| Formula | Symmetry | Method | Sizes of the largest moments within atomic spheres (Zn) [μB] | Sizes of the largest moments within atomic spheres (F) [μB] |
|---|---|---|---|---|
| KSrZn2F8 | I-4 | hybrid DFT (HSE06) | 0.19 | 0.15 |